{"compound": "Ti₃V₃Pd₂ intermetallic", "space_group": "Pmm2", "method": "DFT-r2SCAN", "Ti–V nearest-neighbor distance [angstrom]": 2.42, "first-neighbor distance r(V–V) [angstrom]": 2.43, "first-neighbor distance r(Ti–Ti) [angstrom]": 2.44, "Ti–Pd nearest-neighbor distance [angstrom]": 2.72}
{"compound": "Mg₂Si₂As₃P", "space_group": "C2", "method": "HSE06+SOC", "intrinsic thermopower along the most conductive direction at 900 K [uV/K]": -318, "undoped Seebeck coefficient along the second-best conducting direction at 900 K [uV/K]": -405, "thermoelectric power of the undoped crystal along its least conducting principal axis at 900 K [uV/K]": -385}
{"compound": "barium terbium rhenium oxide (Ba₂TbReO₆)", "space_group": "Fm3̄m", "method": "DFT-r2SCAN", "position of the reflectivity dip [nm]": 690, "R at the reflectance dip [%]": 2}
{"compound": "CaB₃O₆H", "space_group": "Pna2₁", "method": "DFT-r2SCAN", "theoretical nonpolar reference bandgap [eV]": 5.53}
{"compound": "RbSr₄B₃O₉", "space_group": "Ama2", "method": "DFT-r2SCAN", "remark": "without LO-TO splitting", "maximum zone-center phonon frequency (no LO-TO splitting) [cm-1]": 1283}
{"compound": "ZrTiW₄ intermetallic", "space_group": "F4̄3m", "method": "DFT-r2SCAN", "incompressibility [GPa]": 224}
{"compound": "scandium hafnium oxide (Sc₂HfO₄)", "space_group": "Cmmm", "method": "DFT-PBEsol", "formation energy per atom [eV/atom]": -3.15}
{"compound": "AuBe₁₂ intermetallic", "space_group": "I4/mmm", "system": "(100) face, terminated by Be over Be and 4 Be", "method": "DFT-r2SCAN", "work function φ [eV]": 4.74}
{"compound": "strontium lanthanum ruthenium oxide (Sr₂LaRuO₆)", "space_group": "P1̄", "method": "MACE-MPA-0+D3(BJ) (machine-learned potential)", "cell volume per atom [Å3/atom]": 14.8}
{"compound": "NaSn₂P₃O₁₂", "space_group": "R3̄c", "system": "point defect Cr_Sn", "method": "DFT-HSE06", "transition level ε(0/+) measured from the VBM [eV]": 0.08, "transition level ε(0/+) measured down from the CBM [eV]": 5.28, "transition level ε(-/0) measured from the VBM [eV]": 1.58, "transition level ε(-/0) measured down from the CBM [eV]": 3.78}
{"compound": "SrRhPtGa2", "space_group": "I-4m2", "method": "DFT-r2SCAN", "stiffness coefficient c11 [GPa]": 151, "stiffness coefficient c12 [GPa]": 68.2, "stiffness coefficient c13 [GPa]": 60.3, "stiffness coefficient c33 [GPa]": 116, "stiffness coefficient c44 [GPa]": 51.5, "stiffness coefficient c66 [GPa]": 64.6}
{"compound": "AgCrS₂O₈", "space_group": "C2/m", "method": "r²SCAN+U", "stiffness coefficient c44 [GPa]": 27.6, "stiffness coefficient c55 [GPa]": 17.9, "stiffness coefficient c66 [GPa]": 39.1, "stiffness coefficient c15 [GPa]": -16.1, "stiffness coefficient c25 [GPa]": -18.4, "stiffness coefficient c35 [GPa]": -19.2}
{"compound": "Ti₃HfSi₂C₆", "space_group": "P3m1", "system": "(0001)-plane biaxial strain: -1.5%", "method": "DFT-r2SCAN", "wavenumber of the lowest-lying optical phonon at the Brillouin zone centre (negative if imaginary) [cm-1]": 21.78}
{"compound": "MgNi₄Sn intermetallic", "space_group": "F4̄3m", "method": "DFT-r2SCAN", "formation energy per atom [eV/atom]": -0.11}
{"compound": "Ca₂Au₉Zn₃ intermetallic", "space_group": "C222", "method": "DFT-r2SCAN", "mean interband ε″ (800–2500 nm)": 37}
{"compound": "GeAsP", "space_group": "P1", "method": "r²SCAN+rVV10", "⟨V_Bader⟩(Ge) [Å3]": 20.9, "⟨V_Bader⟩(As) [Å3]": 24.6, "⟨V_Bader⟩(P) [Å3]": 21.7}
{"compound": "CaGa₂O₄ (monocalcium gallate)", "space_group": "Pna2₁", "method": "r²SCAN+rVV10", "formation energy per atom [eV/atom]": -2.50}
{"compound": "beta-Al2TiO5", "space_group": "Cmcm", "system": "Tb on Ti's site, in the growth that favours it most", "method": "r²SCAN with HSE06 band edges", "remark": "further charges may be stable", "defect formation energy at the valence band maximum (q = +3) [eV]": 0.10, "defect formation energy at the valence band maximum (q = +1) [eV]": 2.88, "defect formation energy at the valence band maximum (q = 0) [eV]": 3.67, "defect formation energy at the valence band maximum (q = -1) [eV]": 5.10}
{"compound": "Zn₂InAl₂ intermetallic", "space_group": "I4/mmm", "system": "(100) face, film thickness 7.9 Å", "method": "BEEF-vdW", "surface energy [J/m^2]": 0.78}
{"compound": "a-Si₄₀.₉O₁₃.₆N₄₅.₅", "method": "r²SCAN+rVV10", "remark": "a learned potential made the glass", "density ρ [g/cc]": 2.95}
{"compound": "CaMg₄Ag intermetallic", "space_group": "Pmma", "system": "(101) face, terminated by half a plane of Mg over Ca", "method": "DFT-r2SCAN", "surface energy [J/m^2]": 0.77}
{"compound": "Ni₂IrSn₄ intermetallic", "space_group": "R3̄m", "method": "DFT-r2SCAN", "position of the reflectivity dip [nm]": 670, "R at the reflectance dip [%]": 50}
{"compound": "NaSi3BO8", "space_group": "P-1", "method": "DFT-HSE06", "formation energy per atom [eV/atom]": -2.76}
{"compound": "In₂H₂Te₂SO₁₁", "space_group": "C2/c", "method": "r²SCAN+rVV10", "theoretical smallest direct band-gap energy Eg,dir [eV]": 4.25, "theoretical SOC-corrected band gap [eV]": 4.15}
{"compound": "cubic double perovskite strontium aluminum tantalate", "system": "conduction-band electrons", "method": "HSE06+SOC", "maximum S²σ/τ at 300 K [×10¹⁰ W/(m K² s)]": 8.8, "maximum S²σ/τ at 600 K [×10¹⁰ W/(m K² s)]": 30, "maximum S²σ/τ at 900 K [×10¹⁰ W/(m K² s)]": 54}
{"compound": "GaSr₂BaO₄F", "space_group": "I4/mcm", "system": "point defect Vac_O, growth conditions most conducive to defect formation", "method": "r²SCAN with HSE06 band edges", "remark": "further charges may be stable", "defect formation energy at the valence band maximum (q = +2) [eV]": -4.06, "defect formation energy at the valence band maximum (q = +1) [eV]": -1.77, "defect formation energy at the valence band maximum (q = 0) [eV]": 1.02}
{"compound": "Sc₂TiGa₉ intermetallic", "space_group": "P4/mmm", "method": "DFT-r2SCAN", "real part of the dielectric constant at a wavelength of 633 nm": -0.18, "dielectric loss factor ε″ at 633 nm wavelength": 37}
{"compound": "InSnRbBr₄Cl₂", "space_group": "C2", "system": "(001)-plane biaxial strain: -0.8%", "method": "DFT-PBEsol", "average high-frequency dielectric constant": 3.413, "zero-frequency electronic refractive index (directional average)": 1.847}
{"compound": "lanthanum ytterbium selenide (LaYbSe₃)", "space_group": "Cmcm", "method": "r²SCAN+rVV10", "stiffness coefficient c44 [GPa]": 25.1, "stiffness coefficient c55 [GPa]": 28.6, "stiffness coefficient c66 [GPa]": 31.8}
{"compound": "P₂S₅ (diphosphorus pentasulfide)", "space_group": "C2", "method": "rVV10", "cell volume per atom [Å3/atom]": 23.3}
{"compound": "La₃MgAg₂ intermetallic", "space_group": "P4/mmm", "method": "DFT-r2SCAN", "La–Ag nearest-neighbor distance [angstrom]": 3.28, "La–Mg nearest-neighbor distance [angstrom]": 3.43}
{"compound": "Ga₂ZnSiAs₄", "space_group": "I4̄2m", "system": "point defect Vac_As", "method": "r²SCAN with HSE06 band edges", "transition level ε(0/+) measured from the VBM [eV]": 0.65, "transition level ε(0/+) measured down from the CBM [eV]": 1.03, "transition level ε(-/0) measured from the VBM [eV]": 0.82, "transition level ε(-/0) measured down from the CBM [eV]": 0.86, "transition level ε(2-/-) measured from the VBM [eV]": 1.15, "transition level ε(2-/-) measured down from the CBM [eV]": 0.53}